At the r2SCAN+D3 level, CeS (Fm-3m) (remark: in its own antiferromagnetic order) shows a magnetic moment of 0.00 μB/formula unit.
At the HLE17 level, B2 CoFe (Pm-3m) shows a net magnetic moment of 4.66 μB/formula unit.
At the PBEsol level, Ba2PtBi2 (Immm) shows a net moment of 0.00 μB/formula unit.
At the WC level, OsAlO4 (P21/c) (remark: other calculations of this phase find no net moment) shows a net magnetic moment of 0.67 μB/formula unit.
At the r2SCAN level, Ca2NiOs3 (P63/mmc) shows a magnetic moment of 0.00 μB per formula unit.
At the LDA level, BaMnPb2 (I4/mmm) shows a M_tot per f.u. of 0.00 μ_B.
At the r2SCAN+rVV10 level, InGeAsS (R3m) shows a magnetic moment of 0.00 μB per formula unit.
According to PBEsol+SOC, SnMn2F6 (P-31m) (remark: other calculations of this phase find no net moment) has a total spin moment of 10.00 μB/formula unit.
At the HSE06+D3 level, ScSn2SbS6 (P21) shows a magnetic moment per formula unit of 0.00 μB.
At the r2SCAN level, Fe2ScIn3S8 (R-3m) (remark: another spin order may be lower) shows a magnetic moment of 8.00 μB per formula unit.
At the PBEsol+SOC level, Mn2RuAl3 (P4/mmm) (remark: another spin order may be lower) shows a magnetic moment of 4.19 μB/formula unit.
According to r2SCAN, Rb3(SeO4)2 (C2) has a net moment per formula unit of 1.00 μB.
At the r2SCAN+rVV10 level, Ba3CeVS6 (R-3c) shows a magnetic moment of 3.00 μB/formula unit.
According to r2SCAN+U, NaYNiWO6 (P21) has a net moment per formula unit of 0.00 μB.
According to HSEsol, FrKAu2Cl6 (I-4m2) has a total magnetic moment per formula unit of 0.00 μB.
According to PBE, CrMnB8 (P2/m) has a net magnetic moment of 0.7 μB/formula unit.